Formula; Symmetry; System; Theory; Result
Mo2SiGe; Pmmm, no. 47; -; r2SCAN; "DOS within ~0.2 eV of EF 0.760 states/eV per atom; Fermi velocity averaged over the Fermi surface 5.535 10⁵ m/s; intraband plasma frequency ωp (isotropic average) 7.549 eV; orientation-averaged ρλ product 5.887 10⁻¹⁶ Ω m²"
TaRbP2O8; C2/m, no. 12; neutral vacant phosphorus site (VP), 36-atom supercell; DD-r2SCANH; "computed width of the largest electronic gap close to EF 3.378 eV; computed energy gap between occupied and unoccupied states 3.330 eV; M_tot per cell 3 μB; largest on-site spin moment 0.679 μB"